Simulation summary

| crystal | space group | method | work of adhesion to Al(111) by r2SCAN+rVV10 [J/m²] |
|---|---|---|---|
| ZrNiAl | P-62m | r2SCAN+rVV10 | 3.21 |